DFT results

DFT (r2SCAN) gives La6RuGa2 (space group P-62m) an abs(CQ) for Ga of 2.46 MHz and a highest Ga NQR frequency of 1.23 MHz.
DFT (r2SCAN) gives SrMgNiZn2 (space group Imm2) a cell volume per atom of 20.3 A^3/atom.
a dielectric-dependent hybrid + SOC gives the β-Al0.5In0.25Ga1.25O3/β-AlGaO3 heterojunction, pseudomorphic on β-Ga2O3(001) (remark: this method failed a lab check: barrier for holes) a valence-band edge of β-Al0.5In0.25Ga1.25O3 above that of β-AlGaO3 of 0.165 eV.
r2SCAN + SOC predicts that electron carriers in Y3In3TiS8 (space group R-3m) (remark: The undoped crystal's own electrons and holes change the coefficient by 10 μV/K or more up to 10²⁰ per cm³ at 300 K, up to 10²⁰ at 600 K and up to 10²¹ at 900 K, and the second set's often at heavier doping and lower temperature too. Those values, of which some even have their sign reversed, hang on the gap, and on giving electrons and holes the same relaxation time. r2SCAN usually makes a gap too narrow. HSE06 gives these bands a gap of 0.30 eV) has a Seebeck coefficient at 900 K and a carrier concentration of 1e+18 cm⁻³ of 71 μV K⁻¹, a Seebeck coefficient at 900 K and a carrier concentration of 1e+19 cm⁻³ of 65 μV K⁻¹, a Seebeck coefficient at 900 K and a carrier concentration of 1e+20 cm⁻³ of -9 μV K⁻¹ and a Seebeck coefficient at 900 K and a carrier concentration of 1e+21 cm⁻³ of -123 μV K⁻¹.
DFT (r2SCAN) gives AuCrSe4 (space group P2/m) a me* along [10−1] of 0.35 m_e, an electron effective mass me* along the b direction of 0.40 m_e and an effective mass mn* for electrons 19° away from [101] of 10 m_e.
DFT (r2SCAN) predicts that Mn6Rh5Pt (space group Immm) has a plasma energy ħω_p of 3.66 eV, a root-mean-square Fermi velocity of 3.77 ×10⁵ m/s, a ρλ of 15.6 ×10⁻¹⁶ Ω m², a smallest intraband plasma frequency of 2.38 eV, a highest plasma frequency ωp in any direction of 4.41 eV and a figure of merit ρλ along the optimal transport axis of 10.4 ×10⁻¹⁶ Ω m².
DFT (r2SCAN) gives CaMgPt (space group Pnma) a root-mean-square displacement of Ca along one axis at 0 K of 0.053 Å, a root-mean-square displacement of Mg along one axis at 0 K of 0.058 Å and a root-mean-square displacement of Pt along one axis at 0 K of 0.035 Å.
DFT (r2SCAN) predicts that Y2Ag3Au2 (space group Cmmm) has a D(EF) of 0.41 per eV per atom.
r2SCAN+rVV10 predicts that ZrGe(010) on top of CrB4(001) has a W_sep of 3.35 J m⁻², a shortest distance across the interface of 2.21 Å and a Φ(ZrGe) − Φ(CrB4) of -1.28 eV.
hybrid DFT (HSE06) gives RbCu2(SO4)2(OH)·H2O (space group Cm) a calculated Eg^dir of 4.14 eV.
r2SCAN+U+rVV10 predicts that NaHgCrCl6 (space group P-31c) has a hull distance of 26 meV per atom, a crystal density of 3.79 g/cm3 and a formation energy with SOC of -1.325 eV atom⁻¹.
r2SCAN+rVV10 predicts that ScTeS (space group Cmcm) has a ρλ along the worst axis of 115 ×10⁻¹⁶ Ω m².